DFT results

[r2SCAN+rVV10] La₂Pd₂Se (space group R3̄m): elastic constant C11 = 110 GPa, elastic constant C12 = 62.2 GPa, elastic constant C13 = 62.0 GPa, elastic constant C33 = 93.6 GPa, elastic constant C44 = 34.5 GPa, elastic constant C14 = -14.0 GPa
[r2SCAN] SrZnIn (space group C2/m): elastic constant C11 = 68.3 GPa, elastic constant C12 = 21.8 GPa, elastic constant C13 = 21.8 GPa, elastic constant C22 = 86.8 GPa, elastic constant C23 = 26.1 GPa, elastic constant C33 = 76.9 GPa
[r2SCAN] Ca₃Mn₃N₅ (space group P1̄): elastic constant C44 = 51.1 GPa, elastic constant C55 = 49.3 GPa, elastic constant C66 = 56.0 GPa, elastic constant C14 = -8.0 GPa, elastic constant C15 = -3.6 GPa, elastic constant C16 = -12.9 GPa
[r2SCAN+rVV10] MnSn₂Te₄ (space group C2/m): elastic constant C11 = 61.2 GPa, elastic constant C12 = 30.8 GPa, elastic constant C13 = 28.9 GPa, elastic constant C22 = 69.9 GPa, elastic constant C23 = 27.8 GPa, elastic constant C33 = 50.4 GPa
[r2SCAN] Ta3Nb3B4 (space group Amm2): elastic constant C11 = 478 GPa, elastic constant C12 = 140 GPa, elastic constant C13 = 138 GPa, elastic constant C22 = 486 GPa, elastic constant C23 = 164 GPa, elastic constant C33 = 487 GPa
[r2SCAN+rVV10] BaAg₂GeTe₃S (space group P1): elastic constant C44 = 15.4 GPa, elastic constant C55 = 15.2 GPa, elastic constant C66 = 18.6 GPa, elastic constant C14 = -2.4 GPa, elastic constant C15 = 6.8 GPa, elastic constant C16 = 0.6 GPa
[r2SCAN+rVV10] La3SbS2 (space group Immm): elastic constant C44 = 21.8 GPa, elastic constant C55 = 79.7 GPa, elastic constant C66 = 24.1 GPa
[r2SCAN] Ca2MgRuO6 (space group P21/c): elastic constant C44 = 96.1 GPa, elastic constant C55 = 75.9 GPa, elastic constant C66 = 66.5 GPa, elastic constant C15 = -0.1 GPa, elastic constant C25 = 2.3 GPa, elastic constant C35 = -8.0 GPa
[r2SCAN] RuAs₃O₉ (space group P1̄): elastic constant C11 = 68.8 GPa, elastic constant C12 = 7.5 GPa, elastic constant C13 = 19.3 GPa, elastic constant C22 = 29.7 GPa, elastic constant C23 = 7.4 GPa, elastic constant C33 = 56.0 GPa
[r2SCAN+rVV10] In₂SnBi₂ (space group C2/m): elastic constant C46 = 1.7 GPa
[r2SCAN] barium tin oxide (space group P2₁/c): elastic constant C46 = -12.9 GPa
[r2SCAN+rVV10] C₈H₈Cl₂CuN₄O₈ (space group C2/c): elastic constant C46 = -1.2 GPa